Calculated properties

| compound | space group | method | energy of mixing from CdZn3Se3Te and CdZn3S3Te in the Imm2 structure [meV/atom] |
|---|---|---|---|
| ordered Cd0.25Zn0.75Se0.625S0.125Te0.25 | Cm, no. 8 | HSE | 1.510 |